First-principles data

With r2SCAN meta-GGA, we obtain for Al2TeO6 (P42/mnm) a V_zz at the Al nucleus of -0.69 ×10²¹ V/m², an asymmetry parameter of the electric field gradient at Al of 0.14, an unsigned quadrupole coupling constant (QCC) of Al of 2.43 MHz, a highest NQR transition frequency for Al of 0.727 MHz, a V_zz at the Te nucleus of 4.28 ×10²¹ V/m² and an asymmetry parameter of the electric field gradient at Te of 0.74.
With r2SCAN meta-GGA, we obtain for YPd2Al (R-3m) a V_zz at the Al nucleus of 3.64 ×10²¹ V/m², an asymmetry parameter of the electric field gradient at Al of 0.00, an unsigned quadrupole coupling constant (QCC) of Al of 12.9 MHz and a highest NQR transition frequency for Al of 3.87 MHz.
Calculations on K2Tl2Te2Se (C2/m) with r2SCAN+rVV10 yield a V_zz at the K nucleus of 2.20 ×10²¹ V/m², an asymmetry parameter of the electric field gradient at K of 0.18, an unsigned quadrupole coupling constant (QCC) of K of 3.21 MHz, a highest NQR transition frequency for K of 1.62 MHz and an asymmetry parameter of the electric field gradient at Tl of 0.99.
Calculations on NiCuSb2 (P-3m1) with r2SCAN meta-GGA yield a V_zz at the Ni nucleus of -1.55 ×10²¹ V/m², an asymmetry parameter of the electric field gradient at Ni of 0.00, an unsigned quadrupole coupling constant (QCC) of Ni of 6.08 MHz, a highest NQR transition frequency for Ni of 3.04 MHz, a V_zz at the Cu nucleus of -3.76 ×10²¹ V/m² and an asymmetry parameter of the electric field gradient at Cu of 0.00.
Calculations on CsAg2Br2F (P21/m) with r2SCAN+rVV10 yield a V_zz at the Cs nucleus of -4.31 ×10²¹ V/m², an asymmetry parameter of the electric field gradient at Cs of 1, an unsigned quadrupole coupling constant (QCC) of Cs of 0.357 MHz, a highest NQR transition frequency for Cs of 0.068 MHz, a V_zz at the Ag nucleus of 7.10 ×10²¹ V/m² and an asymmetry parameter of the electric field gradient at Ag of 0.49.
With r2SCAN meta-GGA, we obtain for LaMgRu (C2/m) a V_zz at the La nucleus of 15.6 ×10²¹ V/m², an asymmetry parameter of the electric field gradient at La of 0.48, an unsigned quadrupole coupling constant (QCC) of La of 77.6 MHz, a highest NQR transition frequency for La of 16.2 MHz, a V_zz at the Mg nucleus of 1.33 ×10²¹ V/m² and an asymmetry parameter of the electric field gradient at Mg of 0.22.
With r2SCAN+rVV10, we obtain for MgPTe3 (C2/m) a V_zz at the Mg nucleus of -0.176 ×10²¹ V/m², an asymmetry parameter of the electric field gradient at Mg of 0.09, an unsigned quadrupole coupling constant (QCC) of Mg of 0.848 MHz, a highest NQR transition frequency for Mg of 0.254 MHz, a V_zz at the P nucleus of 1.57 ×10²¹ V/m² and an asymmetry parameter of the electric field gradient at P of 0.00.
Calculations on Ba2HfSe3S (Immm) with r2SCAN+rVV10 yield a V_zz at the Ba nucleus of -3.19 ×10²¹ V/m², an asymmetry parameter of the electric field gradient at Ba of 0.02, an unsigned quadrupole coupling constant (QCC) of Ba of 18.2 MHz, a highest NQR transition frequency for Ba of 9.10 MHz, a V_zz at the Hf nucleus of -7.91 ×10²¹ V/m² and an asymmetry parameter of the electric field gradient at Hf of 0.47.
Calculations on Sc3Hf3TaN8 (R-3m) with r2SCAN meta-GGA yield a V_zz at the Sc nucleus of 0.56 ×10²¹ V/m², an asymmetry parameter of the electric field gradient at Sc of 0.13, an unsigned quadrupole coupling constant (QCC) of Sc of 2.95 MHz, a highest NQR transition frequency for Sc of 0.632 MHz, a V_zz at the Hf nucleus of -4.21 ×10²¹ V/m² and an asymmetry parameter of the electric field gradient at Hf of 0.77.
Calculations on GaSnI2Cl (Cmcm) with r2SCAN+rVV10 yield a V_zz at the Ga nucleus of -1.14 ×10²¹ V/m², an asymmetry parameter of the electric field gradient at Ga of 0.21, an unsigned quadrupole coupling constant (QCC) of Ga of 4.71 MHz, a highest NQR transition frequency for Ga of 2.37 MHz, a V_zz at the Sn nucleus of 9.69 ×10²¹ V/m² and an asymmetry parameter of the electric field gradient at Sn of 0.07.
With r2SCAN meta-GGA, we obtain for NaYbSiO4 (Pnma) a V_zz at the Na nucleus of 1.35 ×10²¹ V/m², an asymmetry parameter of the electric field gradient at Na of 0.28, an unsigned quadrupole coupling constant (QCC) of Na of 3.40 MHz, a highest NQR transition frequency for Na of 1.72 MHz, a V_zz at the Si nucleus of 2.16 ×10²¹ V/m² and an asymmetry parameter of the electric field gradient at Si of 0.97.
With r2SCAN meta-GGA, we obtain for Zr6NS (R32) a V_zz at the N nucleus of -0.27 ×10²¹ V/m², an asymmetry parameter of the electric field gradient at N of 0.00, an unsigned quadrupole coupling constant (QCC) of N of 0.135 MHz, a highest NQR transition frequency for N of 0.101 MHz, a V_zz at the S nucleus of -0.48 ×10²¹ V/m² and an asymmetry parameter of the electric field gradient at S of 0.00.
With r2SCAN meta-GGA, we obtain for NiPt3Al2 (Cmmm) a V_zz at the Ni nucleus of 1.51 ×10²¹ V/m², an asymmetry parameter of the electric field gradient at Ni of 0.59, an unsigned quadrupole coupling constant (QCC) of Ni of 5.90 MHz, a highest NQR transition frequency for Ni of 3.11 MHz, a V_zz at the Al nucleus of -0.55 ×10²¹ V/m² and an asymmetry parameter of the electric field gradient at Al of 0.05.
With r2SCAN+U, we obtain for PbNi6Mn2Te3O18 (P63/m) a V_zz at the Mn nucleus of -3.86 ×10²¹ V/m², an asymmetry parameter of the electric field gradient at Mn of 0.00, an unsigned quadrupole coupling constant (QCC) of Mn of 30.8 MHz, a highest NQR transition frequency for Mn of 9.24 MHz, a V_zz at the Te nucleus of 2.03 ×10²¹ V/m² and an asymmetry parameter of the electric field gradient at Te of 0.18.
With r2SCAN+rVV10, we obtain for Pa2SeBr8 (C2/m) a V_zz at the Pa nucleus of -18.1 ×10²¹ V/m², an asymmetry parameter of the electric field gradient at Pa of 0.84, a V_zz at the Se nucleus of 3.25 ×10²¹ V/m² and an asymmetry parameter of the electric field gradient at Se of 0.75.
Calculations on MnGaIrO6 (C2/c) with r2SCAN+U yield a V_zz at the Ga nucleus of 1.35 ×10²¹ V/m² and an asymmetry parameter of the electric field gradient at Ga of 0.71.
Calculations on BaLa2CuS5 (I4/mcm) with r2SCAN meta-GGA yield a V_zz at the Ba nucleus of -3.16 ×10²¹ V/m², an asymmetry parameter of the electric field gradient at Ba of 0.00, an unsigned quadrupole coupling constant (QCC) of Ba of 18.0 MHz, a highest NQR transition frequency for Ba of 9.01 MHz, a V_zz at the La nucleus of -4.53 ×10²¹ V/m² and an asymmetry parameter of the electric field gradient at La of 0.41.
Calculations on Ba3CuPtO6 (C2/c) with r2SCAN+U yield a V_zz at the Cu nucleus of -8.65 ×10²¹ V/m², an asymmetry parameter of the electric field gradient at Cu of 0.37, an unsigned quadrupole coupling constant (QCC) of Cu of 46.0 MHz and a highest NQR transition frequency for Cu of 23.5 MHz.
Calculations on ScAu4Al3 (R-3m) with r2SCAN meta-GGA yield a V_zz at the Sc nucleus of 0.14 ×10²¹ V/m², an asymmetry parameter of the electric field gradient at Sc of 0.00, an unsigned quadrupole coupling constant (QCC) of Sc of 0.766 MHz and a highest NQR transition frequency for Sc of 0.164 MHz.
With r2SCAN+rVV10, we obtain for Zn2AsBr (I-42d) a V_zz at the Zn nucleus of -13.0 ×10²¹ V/m², an asymmetry parameter of the electric field gradient at Zn of 0.30, an unsigned quadrupole coupling constant (QCC) of Zn of 38.4 MHz, a highest NQR transition frequency for Zn of 11.3 MHz, a V_zz at the As nucleus of 0.131 ×10²¹ V/m² and an asymmetry parameter of the electric field gradient at As of 0.00.
With r2SCAN meta-GGA, we obtain for SrAgGe (P-6m2) a V_zz at the Ge nucleus of 10.7 ×10²¹ V/m², an asymmetry parameter of the electric field gradient at Ge of 0.00, an unsigned quadrupole coupling constant (QCC) of Ge of 50.7 MHz and a highest NQR transition frequency for Ge of 8.46 MHz.
With r2SCAN meta-GGA, we obtain for Na2CrO4·4H2O (P21/c) a V_zz at the Cr nucleus of -1.19 ×10²¹ V/m², an asymmetry parameter of the electric field gradient at Cr of 0.10, an unsigned quadrupole coupling constant (QCC) of Cr of 4.31 MHz and a highest NQR transition frequency for Cr of 2.16 MHz.
With r2SCAN meta-GGA, we obtain for Hf15SiO32 (P1) a V_zz at the Si nucleus of 2.21 ×10²¹ V/m² and an asymmetry parameter of the electric field gradient at Si of 0.63.
Calculations on double perovskite NaLa2TaO6 with r2SCAN meta-GGA yield a V_zz at the Na nucleus of -0.33 ×10²¹ V/m², an asymmetry parameter of the electric field gradient at Na of 0.68, an unsigned quadrupole coupling constant (QCC) of Na of 0.824 MHz, a highest NQR transition frequency for Na of 0.443 MHz, a V_zz at the La nucleus of -13.4 ×10²¹ V/m² and an asymmetry parameter of the electric field gradient at La of 0.53.
Calculations on Rb2Ga2P2S9 (Pmn21) with r2SCAN+rVV10 yield a V_zz at the Ga nucleus of -4.67 ×10²¹ V/m², an asymmetry parameter of the electric field gradient at Ga of 0.92, an unsigned quadrupole coupling constant (QCC) of Ga of 19.3 MHz and a highest NQR transition frequency for Ga of 10.9 MHz.
Calculations on Sr3LaTa3O12 (R3m) with r2SCAN meta-GGA yield a V_zz at the La nucleus of -4.14 ×10²¹ V/m², an asymmetry parameter of the electric field gradient at La of 0.00, an unsigned quadrupole coupling constant (QCC) of La of 20.6 MHz and a highest NQR transition frequency for La of 4.41 MHz.
Calculations on ordered Zr0.5Ti1.5Se3 (R-3) with r2SCAN meta-GGA yield a V_zz at the Zr nucleus of -9.59 ×10²¹ V/m², an asymmetry parameter of the electric field gradient at Zr of 0.09, an unsigned quadrupole coupling constant (QCC) of Zr of 40.8 MHz, a highest NQR transition frequency for Zr of 12.2 MHz, a V_zz at the Se nucleus of 2.21 ×10²¹ V/m² and an asymmetry parameter of the electric field gradient at Se of 0.83.
Calculations on MgIn15Sn4 (P4/mmm) with r2SCAN meta-GGA yield a V_zz at the Mg nucleus of 0.19 ×10²¹ V/m², an asymmetry parameter of the electric field gradient at Mg of 0.00, an unsigned quadrupole coupling constant (QCC) of Mg of 0.898 MHz and a highest NQR transition frequency for Mg of 0.269 MHz.
With r2SCAN meta-GGA, we obtain for Zr3Mn (Immm) a V_zz at the Mn nucleus of 0.75 ×10²¹ V/m², an asymmetry parameter of the electric field gradient at Mn of 0.60, an unsigned quadrupole coupling constant (QCC) of Mn of 6.02 MHz and a highest NQR transition frequency for Mn of 1.70 MHz.
Calculations on SrRh12Si6 (R-3m) with r2SCAN meta-GGA yield a V_zz at the Sr nucleus of -2.79 ×10²¹ V/m², an asymmetry parameter of the electric field gradient at Sr of 0.00, an unsigned quadrupole coupling constant (QCC) of Sr of 20.6 MHz, a highest NQR transition frequency for Sr of 3.43 MHz, a V_zz at the Si nucleus of 2.84 ×10²¹ V/m² and an asymmetry parameter of the electric field gradient at Si of 0.45.
With r2SCAN meta-GGA, we obtain for La4AgN (Pmmn) a V_zz at the Ag nucleus of 9.13 ×10²¹ V/m², an asymmetry parameter of the electric field gradient at Ag of 0.91, a V_zz at the N nucleus of 1.91 ×10²¹ V/m², an asymmetry parameter of the electric field gradient at N of 0.31, an unsigned quadrupole coupling constant (QCC) of N of 0.944 MHz and a highest NQR transition frequency for N of 0.782 MHz.
With r2SCAN meta-GGA, we obtain for Ba3Mg4Au4 (I-43m) a V_zz at the Ba nucleus of -9.29 ×10²¹ V/m², an asymmetry parameter of the electric field gradient at Ba of 0.00, an unsigned quadrupole coupling constant (QCC) of Ba of 53.0 MHz, a highest NQR transition frequency for Ba of 26.5 MHz, a V_zz at the Mg nucleus of -0.71 ×10²¹ V/m² and an asymmetry parameter of the electric field gradient at Mg of 0.00.